O12Ti3W2 (Pbcn, orthorhombic) by r²SCAN -> free path beyond which half of the heat is carried at 300 K by the Boltzmann equation in r2SCAN 3.1 nm, share of the heat-carrying phonons' scattering that is by four-phonon collisions at 300 K by the Boltzmann equation in r2SCAN 26.8 %
Hf2InN (P6_3/mmc, hexagonal) by r²SCAN -> free path beyond which half of the heat is carried at 300 K by the Boltzmann equation in r2SCAN 40.3 nm, share of the heat-carrying phonons' scattering that is by four-phonon collisions at 300 K by the Boltzmann equation in r2SCAN 13.1 %